DFT results

CaMgHfZrN4 in P2/m was studied in r2SCAN, where its unit cell volume equals 98.78 Å³ and its number of formula units Z equals 1.

Within PET-OMat-S+D3(BJ) (machine-learned potential), C8H12S4 in P-1 is found to have a unit cell volume of 254.7 Å³ and a number of formula units Z of 1.

Within r2SCAN, TiNbV2N4 in P4/mmm, tetragonal (remark: doubtful: a missing or small moment may come from starting with too little spin, or none) is found to have a unit cell volume of 75.77 Å³ and a number of atoms in the cell of 8.

Within r2SCAN, BiTiSe2 in P2/c is found to have a unit cell volume (Z = 2) of 198.6 Å³ and a volume per atom of 24.83 Å³.

WPt2Ni in Pmmm, orthorhombic was studied in EAM (force field), where its unit cell volume equals 58.54 Å³ and its number of formula units Z equals 1.

Hf2Rh in I4/mcm, tetragonal was studied in BLYP, where its unit cell volume (Z = 4) equals 243.8 Å³.

Within r2SCAN, Er2CoAl4Ge2 in I4/mmm, tetragonal is found to have a unit cell volume of 321.8 Å³ and a number of formula units Z of 2.

Within r2SCAN, Na2H(OH) in P2_1/m, monoclinic is found to have a unit cell volume of 115.4 Å³ and a number of formula units Z of 2.